First-principles data

Hf<sub>2</sub>CN (space group P4/mmm, #123) | PBEsol (remark: doubtful: it includes the strain energy of another functional's geometry) | enthalpy of mixing ΔH<sub>mix</sub> from the Fm-3m end members HfN and HfC: -62.97 meV atom⁻¹